Computed values

According to BLYP, NbS2Cl2 (C2/m) (remark: it relaxed far from the starting structure) has a unit cell volume of 873.6 Å³ and a number of formula units Z of 4.